DFT results

formula & space group & case & theory & mean isomer shift δ with respect to CaSnO$_{3}$ or SnO$_{2}$ [mm/s] \\
\hline
Sn$_{16}$Rh$_{4}$Ba$_{3}$ & No. 139 & 119Sn Mössbauer spectrum & r2SCAN meta-GGA & 2.25 \\
SrMg2Sn4 & C2/c & 119Sn Mössbauer spectrum & r2SCAN meta-GGA & 2.29 \\